crystal	symmetry	method	result
AgCrTe₂ (silver chromium telluride)	R3m	DFT (LDA)	largest on-site spin moment 3.339 μB
Ti-Ta-W compound TiTa₆W	P4/mmm	r2SCAN+rVV10	density 15.69 g/cm³; formation energy ΔEcp relative to the most competing phases 32 meV per atom; cohesion energy 7.92 eV/atom; electronic density of states at the Fermi level N(EF) 1.19 per eV per atom
Na₅InS₄ (sodium indium sulfide)	Pmn2₁	DFT (r2SCAN)	net magnetization 0.00 Bohr magnetons per atom
ErAgF₄ (erbium silver fluoride)	P4/mmm	DFT (r2SCAN)	cell volume per atom 13.9 A^3/atom